First-principles data

BaSeBr (Immm, No. 71) (using the BaSeI cell parameters) was studied in r²SCAN, where its static dielectric constant ε_0 equals 9.4. Within r²SCAN, Nb₂BSb (P6₃/mmc, No. 194) is found to have a color coordinate L* of 75, a CIELAB a* of -1, a color parameter b* of 2 and a C*_ab of 2. intermetallic Cu₄In (I4/m, No. 87) was studied in r²SCAN, where its color coordinate L* equals 80, its CIELAB a* equals 26, its color parameter b* equals 5 and its C*_ab equals 27. Within r²SCAN, Mn2Cu3Ge (P63/mmc) is found to have a modulus of the copper nuclear quadrupole coupling e²Qq/h of 18.0 MHz, a position of the highest-frequency peak in the copper NQR spectrum of 9.17 MHz, a principal EFG component V_zz at the Ge site of -5.14 ×10²¹ V/m², an EFG asymmetry (Ge) of 0.00, a modulus of the germanium nuclear quadrupole coupling e²Qq/h of 24.3 MHz and a position of the highest-frequency peak in the germanium NQR spectrum of 4.06 MHz. CsLaTe₂ (cesium lanthanum telluride) (P6₃/mmc, No. 194) was studied in r2SCAN+rVV10, where its heat of formation equals -1.76 eV per atom. Within HSE, CdSnSe2 (P4/mmm) (on the lattice of CdPbSe2) is found to have a density of states N(E) averaged over approximately E_F ± 0.2 eV of 0.159 states/eV per atom and an avg. Fermi velocity v_F of 6.438 10⁵ m/s. Within r²SCAN, Pt₃Rh₂OsNi₂Co(001) (I4mm, No. 107) (slab: large) is found to have an E_ad of N using r²SCAN of -0.28 eV, an E_ad of O using r²SCAN of 0.31 eV and a r2SCAN-calculated ΔΔE_ads(N − O) of -0.59 eV. Ca2PdIn3 (Pmm2) was studied in r²SCAN, where its density of states at the Fermi level equals 0.40 per eV per atom. Within HSE06 + SOC, Al₂SiSe (I4̄2d, No. 122) is found to have an intrinsic electron or hole concentration at 900 K of 2.6e+15 per cm³. BiPtS (bismuth platinum sulfide) (P2₁3, No. 198) was studied in r²SCAN, where its modulus of the sulfur nuclear quadrupole coupling e²Qq/h equals 1.73 MHz and its position of the highest-frequency peak in the sulfur NQR spectrum equals 0.864 MHz. Within r²SCAN, Sc2IrPt3Ge4 (P-4m2) is found to have a color coordinate L* of 77, a CIELAB a* of -2, a color parameter b* of 5 and a C*_ab of 5. Within r2SCAN+rVV10, C₁₂H₁₆Cl₃N₈Ru (C2/c, No. 15) is found to have a principal EFG component V_zz at the Ru site of -26.8 ×10²¹ V/m², an EFG asymmetry (Ru) of 0.40, a modulus of the ruthenium nuclear quadrupole coupling e²Qq/h of 298 MHz and a position of the highest-frequency peak in the ruthenium NQR spectrum of 86.6 MHz.